Computed values

Within r2SCAN meta-GGA, CaSrSeS [R3m, No. 160] is found to have a powder d_eff of 0.13 pm/V, a largest nonlinear optical coefficient d with fundamental and second harmonic polarised in the same direction of 0.18 pm/V and a Miller δ of 0.003 pm/V. Within r2SCAN+rVV10, R-3 CrCl3 (0001) with a P4/mmm TiAl (001) overlayer (remark: this method failed a lab check: work of separation) is found to have a separation work of 1.99 J/m2. ZnCr4GeC2 [P-6m2, No. 187] was studied in r2SCAN meta-GGA, where its formation energy equals 0.0 eV atom⁻¹. Within r2SCAN meta-GGA, 24R-silicon carbide [R3m, No. 160] (at 300 kelvin) is found to have a frequency ω at which the normalized cumulative κL reaches 50% of 171 cm⁻¹ and a frequency ω at which the normalized cumulative κL reaches 90% of 361 cm⁻¹. AuSrBaAs [F-43m, No. 216] was studied in r2SCAN+rVV10, where its average on-site IFC (Ba) equals 67 N/m, its average on-site IFC (Sr) equals 49 N/m, its average on-site IFC (Au) equals 28 N/m and its average on-site IFC (As) equals 57 N/m. Within r2SCAN meta-GGA, Pt2InBi [P-6m2] is found to have a L* value of 83, a CIELAB a* of -2, a CIE b* of 8 and a chroma C* of 8. Ni2CrSe6 [C2/m] was studied in r2SCAN+rVV10, where its maximum ρλ over the transport axes equals 60.3 ×10⁻¹⁶ Ω m² and its spin polarisation of the current equals 5 %. Within r2SCAN meta-GGA, PaAs [Fm-3m] is found to have an atomic volume of 24 Å^3/atom.